{"compound": "WRuCu", "space_group": "I4mm", "method": "PBEsol+DMFT", "Sommerfeld constant [mJ/(mol K²)]": 8.046}